DFT results

According to r2SCAN+rVV10 with HSE06 band edges, Sn on In's site in Ba3InSe4Br [I4/mcm] (in the growth that favours it most) has an energy of defect formation with the Fermi level at the gap centre of 0.33 eV.
At the r2SCAN+rVV10 with HSE06 band edges level, Ti on the Nb site in LiNbCl6 [R-3] (at the allowed chemical potentials that minimize its formation energy) (remark: The perfect crystal gains by a distortion that a defect or a carrier set off in another calculation, so it is probably unstable at 0 K, and these numbers are for the undistorted form) shows an energy of defect formation with the Fermi level at the gap centre of 1.16 eV.
At the r2SCAN+rVV10 with HSE06 band edges level, a S monovacancy in CsPrS2 [R-3m] (at the allowed chemical potentials that minimize its formation energy) (remark: further charges may be stable) shows an energy of defect formation with the Fermi level at the gap centre of -0.55 eV.
According to r2SCAN+rVV10 with HSE06 band edges, Cd on Hg's site in MgHgCd2S4 [I-42m] (in the growth that favours it most) has an energy of defect formation with the Fermi level at the gap centre of -0.10 eV.